With PBEsol, we obtain for Sr incorporated on the La sublattice in monoclinic Ba2LaTaO6 [#12] (1 in 4) a total spin moment per cell of 0.925 Bohr magnetons and a largest local spin magnetic moment μ_spin of 0.060 Bohr magnetons.
With LDA, we obtain for Pd incorporated on the Ca sublattice in cubic CaSiO3 perovskite (25% Pd) a total spin moment per cell of 2 Bohr magnetons and a largest local spin magnetic moment μ_spin of 1.197 Bohr magnetons.
Calculations on a neutral Se vacancy (site 1 of 2) in Cu2FeSiSe4 [Fmm2] (32-atom cell) with vdW-DF-cx yield a total spin moment per cell of 0.007 Bohr magnetons and a largest local spin magnetic moment μ_spin of 3.286 Bohr magnetons.
Calculations on Al substituting for V in MgV2P2O10 [C2/m] (1 in 6) with r2SCAN+rVV10 yield a total spin moment per cell of 4 Bohr magnetons and a largest local spin magnetic moment μ_spin of 0.787 Bohr magnetons.